DFT results

| Formula | Symmetry | Case | Theory | Result |
|---|---|---|---|---|
| AgLuSe$_{2}$ | R3m, No. 160 | - | HSE | calculated direct gap E$_{g}$^dir 1.78 eV |
| Pb3SnTe4 | P4/mmm | - | r²SCAN | K$_{0}$ 42 GPa |
| Ba2MoO5 | Pna21 | - | r²SCAN | magnetic moment per atom 0.0 Bohr magnetons per atom |
| GeIn$_{2}$O$_{6}$Zn | R3, No. 146 | - | r²SCAN | magnetic moment per atom 0.0 Bohr magnetons per atom |
| L21 Au$_{2}$InY | - | - | DFT-LDA | lowest optical-branch frequency at the BZ center (negative for an imaginary mode) 71.30 1/cm |
| fluorite-type PtAl2 | Fm-3m | at 4.5 GPa | r²SCAN | ρ(300 K) 7 uOhm cm |
| AgCdI$_{6}$Sc | P312, No. 149 | - | r²SCAN | ion-clamped dielectric constant (r²SCAN) 6.16 |
| VMoO5(OH) | P1 | - | r²SCAN | volume 12 Å³ per atom |